Hf2Zr2S5Se3 [Pm], +4.5% shear strain between [100] and [010] by r2SCANh => calculated smallest direct gap 1.315 eV